Compound  Space group  Functional  Unit cell volume [Å³]  Number of formula units Z  Volume per atom [Å³]
CeNdO2Br2  P4mm  r²SCAN+rVV10  122.9  1  20.49